Computed values

r2SCAN+rVV10 predicts that Rb3AsS4 in I-43m, No. 217 has an energy above hull (E_hull) of 51 meV per atom, a cohesive energy per atom of 3.25 eV/atom and a crystal density of 3.11 g cm⁻³.

r2SCAN predicts that InCo2Hf2 in Immm, No. 71 has an occupation n_5d per Hf atom of 3.1, a normalized first moment of the occupied Hf 5d projected density of states about EF of -2.44 eV, an occupation n_3d per Co atom of 7.8, a normalized first moment of the occupied Co 3d projected density of states about EF of -2.30 eV, an occupation n_5s per In atom of 1.1 and a normalized first moment of the occupied In 5s projected density of states about EF of -6.86 eV.

HSE06 predicts that Al2GaP2As in I-4m2, No. 119 has a theoretical widest band gap in the vicinity of the Fermi level of 2.218 eV and a theoretical energy separation between the highest filled and lowest empty states of 2.218 eV.

r2SCAN+rVV10 gives NaMg2(SO3)2(OH)·H2O in P-1, No. 2 a max. phonon frequency of 3672 cm^-1, a highest long-wavelength LO phonon frequency ωLO of 3672 cm^-1, an arithmetic mean of the phonon frequencies of 664 cm^-1, a Debye temperature θD from the average phonon frequency of 1275 K, a max. phononic bandgap width of 1695 cm^-1 and a zero-point vibrational energy of 123.6 meV per atom.

r2SCAN with HSE06 band edges gives a vacant O site (VO) in thoreaulite (Ta2SnO6) (8f site, fractional coordinates 0.07, 0.08, 0.59) (remark: further charges may be stable) a ZPL for capture of a valence-band hole (initial charge state +1) of 1.76 eV, a reorganisation energy λ for hole capture by a centre of charge +1 of 1.06 eV, a mean phonon energy ħω for hole capture at q = +1 of 33 meV, a classical barrier ΔEb for non-radiative hole capture in the +1 charge state of 0.11 eV, a peak photon energy emitted if hole capture by the +1 charge state is radiative of 0.70 eV and an emission FWHM at 300 K for hole capture in charge state +1 of 0.59 eV.

HISS gives the (10-11) surface of ScCo6Ge6 in P6/mmm (7.5 Å film) a workfunction of 5.10 eV.

r2SCAN predicts that ordered Ba0.5Ca0.5PtSn in P-3m1, No. 164 has a N(EF) of 0.70 per eV per atom.

r2SCAN with spin–orbit coupling predicts that free carriers (electrons) in YLa3S6 in R-3, No. 148 has a thermopower at 900 K for a doping level of 1e+18 cm⁻³ of -756 uV/K, a thermopower at 900 K for a doping level of 1e+19 cm⁻³ of -557 uV/K, a thermopower at 900 K for a doping level of 1e+20 cm⁻³ of -358 uV/K and a thermopower at 900 K for a doping level of 1e+21 cm⁻³ of -154 uV/K.

HSE06 predicts that Cu2MgMn4(PO4)6 in P1 has a theoretical smallest valence-to-conduction band separation at the same k-point of 2.94 eV.

DD-RSH-CAM gives a Mo-on-C substitution (MoC) in 4H-SiC (on the 2b lattice site, (x, y, z) = (1/3, 2/3, 0.44)) (remark: further charges may be stable) an acceptor level (−/0) above Ev of 3.16 eV and an acceptor level (−/0) below Ec of 0.20 eV.

r2SCAN predicts that Al2ZnAuLa in I-4m2, No. 119 (remark: metallic, and in good metals electrons carry most of the heat) has an electronic thermal conductivity κe at 300 K estimated using the Wiedemann-Franz law of 43 W/(m K), a ratio of bulk modulus to shear modulus of 2.17, a speed of longitudinal sound waves of 4.40 km s⁻¹, a transverse sound velocity of 2.35 km s⁻¹, a mean sound speed of 2.62 km s⁻¹, a Debye temperature θD of 285 K and a glass limit of κ_lat of 0.67 W/(m K).

r2SCAN+U+rVV10 predicts that MnAs2F12 in P-1, No. 2 has an As quadrupolar coupling constant CQ (absolute value) of 22.9 MHz and a highest-frequency As NQR line of 11.5 MHz.

r2SCAN gives PdRhCo3 in Cmcm, No. 63 a ΔEf of 0.06 eV/atom.

PBEsol predicts that the (105) surface of PbRhMn2 in I-4m2, No. 119 has a surface energy σ of 1.30 J m⁻².

r2SCAN predicts that Sr2MgMoO6 in P21/c (at 600 K) has a cubic anharmonic force as a percentage of the harmonic force at classical thermal displacements of 20, a percent of heat-carrying phonon scattering due to four-phonon processes of 23 and a wave-like tunneling share of κL in percent of 45.

r2SCAN gives Ti3Rh5 deposited on GaN(10-10) an interfacial energy per unit area (γ_int) of 0.78 J m⁻².